GGA-PBEsol predicts that cubic CaMgAg4 (F-43m) has a unit cell volume of 477.9 Å³ and a number of formula units Z of 4.
r²SCAN gives orthorhombic TiCr3 (Immm) a unit cell volume (Z = 2) of 99.29 Å³ and a volume per atom of 12.41 Å³.
r²SCAN gives monoclinic Y3ScSi3 (Cc) a unit cell volume of 3140 Å³, a number of formula units Z of 20 and a volume per atom of 22.43 Å³.
SCAN+rVV10 predicts that tetragonal La3InO (P4/mmm) has a unit cell volume of 128.1 Å³ and a number of atoms in the cell of 5.
r²SCAN+rVV10 gives orthorhombic ZnGeSe3 (C2221) a unit cell volume (Z = 4) of 494.6 Å³.
r²SCAN gives hexagonal cadmium(II) selenide a unit cell volume of 116.0 Å³ and a number of atoms in the cell of 4.
PET-OMat-S+D3(BJ) (machine-learned potential) predicts that monoclinic As3PSe6 (Pm) has a unit cell volume of 226.6 Å³ and a number of formula units Z of 1.
HSE predicts that rhombohedral KHgN3O6 (R3) has a unit cell volume (hexagonal axes, 33 atoms) of 493.5 Å³.
PBEsol, at 300 K with vibrations, on the crystal relaxed again in that predicts that MnP-type NiSi (Pnma) has a unit cell volume (8 atoms) of 95.44 Å³.
GGA-PBEsol predicts that trigonal lanthanum scandium oxide (P-3m1) has a unit cell volume of 134.4 Å³, a number of atoms in the cell of 10 and a volume per atom of 13.44 Å³.
HSE gives tetragonal Hf2MoPd (P4/mmm) a unit cell volume (4 atoms) of 72.65 Å³ and a volume per atom of 18.16 Å³.
GGA-PBEsol predicts that tetragonal Zr2Pd2InBi (I-42d) has a unit cell volume of 517.4 Å³ and a number of formula units Z of 4.
SevenNet-0 (machine-learned potential) predicts that tetragonal W2FeB2 (P4/mbm) has a unit cell volume (Z = 2) of 105.6 Å³ and a volume per atom of 10.56 Å³.
GGA-PBE predicts that cubic LuIr2 (Fd-3m) has a unit cell volume (Z = 8) of 424.3 Å³.
OFR2 predicts that Mo3Ru (Pm-3n) has a unit cell volume (Z = 2) of 120.5 Å³.
r²SCAN gives CuSe2 (Pa-3) a unit cell volume (Z = 4) of 230.6 Å³.
SevenNet-0+D3(BJ) (machine-learned potential) predicts that orthorhombic boron monoselenide (Fmm2) (remark: doubtful: it relaxed to a cell whose proportions differ from the given one's by over 8%) has a unit cell volume (Z = 8) of 253.4 Å³.
GGA-PBEsol predicts that cubic zirconium(III) nitride has a unit cell volume (8 atoms) of 94.33 Å³.
DFT-LDA gives monoclinic Sc6C3Se2 (C2/m) a unit cell volume of 358.2 Å³ and a number of formula units Z of 2.
optB86b-vdW gives rhombohedral YTi2 (R-3m) a unit cell volume (hexagonal axes, 9 atoms) of 188.9 Å³.
r²SCAN predicts that tetragonal Ag8Si (I4/mmm) has a unit cell volume of 305.9 Å³ and a number of atoms in the cell of 18.
r²SCAN gives tetragonal Hf2Sn (I4/mmm) a unit cell volume (6 atoms) of 130.0 Å³.
GGA-PBEsol predicts that monoclinic ScSi2NbTe8 (Cm) has a unit cell volume of 650.0 Å³ and a number of formula units Z of 2.
r²SCAN gives CuBiBr4 (R-3m) a unit cell volume (hexagonal axes, 18 atoms) of 515.9 Å³.
rVV10 predicts that monoclinic N2S3O (Cc) has a unit cell volume (24 atoms) of 439.4 Å³.
PET-OMat-S (machine-learned potential) gives tetragonal HfCo4Ge6 (I-42m) a unit cell volume of 330.4 Å³ and a number of formula units Z of 2.
GGA-PBEsol gives trigonal CdHg2Se3 (P3m1) a unit cell volume of 172.6 Å³, a number of atoms in the cell of 6 and a volume per atom of 28.76 Å³.
r²SCAN predicts that tetragonal YRu2Ge2 (I4/mmm) has a unit cell volume (Z = 2) of 176.4 Å³.
WC predicts that rock-salt zinc telluride (Fm-3m) has a unit cell volume (8 atoms) of 186.9 Å³ and a volume per atom of 23.36 Å³.
MACE-MPA-0 (machine-learned potential) gives monoclinic SnGeSi10 (Pm) a unit cell volume (Z = 1) of 261.6 Å³.
PET-OMAD-S (machine-learned potential) predicts that orthorhombic ScAsSe (Pnma) has a unit cell volume of 228.5 Å³ and a number of formula units Z of 4.
PET-OMat-S (machine-learned potential) gives spinel cadmium indium selenide a unit cell volume (56 atoms) of 1554 Å³.